| Compound | Symmetry | Theory | Remark | Magnetic moment [μB per formula unit] |
|---|---|---|---|---|
| Li2CrOF4 | Cmcm | PBE+U | another spin order may be lower | 2.0 |
| ScNb2Mn3 | P4/mmm | r2SCAN+SOC | - | 6.59 |
| cupric chromate (CuCrO$_{4}$) | C2/c | r2SCAN+U | - | 0.00 |
| Ba4MgPu3O12 | C2/m | DFT-r2SCAN | - | 0.00 |